First-principles data

At the WC level, PtCu (P4/nmm) shows a DOS near E_F (about ±0.2 eV) of 0.817 states/eV per atom and a ⟨v_F⟩ of 4.265 10⁵ m/s.
At the r2SCAN level, TiAg6Al6 (Immm) (on the lattice of TiCu6Al6) shows a mean nearest-neighbour distance of 2.500 Å and a mean bond length between the Ag site and its 10 nearest neighbours of 2.565 Å.
According to r²SCAN+rVV10, RbTl3Br4 (Cmmm) has a ΔE_f of -1.18 eV atom⁻¹.
At the r2SCAN level, YMnS3 (Pnma) shows a spontaneous magnetization of 0.48 T and a spin polarisation P(E_F) of 100 %.